formula	symmetry	system	method	density of electronic states g(E) within roughly 0.4 eV on either side of the Fermi level [states/eV per atom]	ΔE vs. the undeformed cell [meV/atom]	mean in-plane normal stress in the tension-positive convention [GPa]
monoclinic Ti$_{2}$NbAl$_{9}$	C2/m, #12	(001)-plane biaxial strain: +3%	PBEsol	0.356	20.02	6.663